Simulation summary

r²SCAN predicts that K1 Nb1 O5 Ti1 [P2₁/m] has a net moment of 0.00 μB/formula unit.
r²SCAN predicts that Co3 Ni1 Ti2 [R-3m] has a net moment of 2.81 μB/formula unit.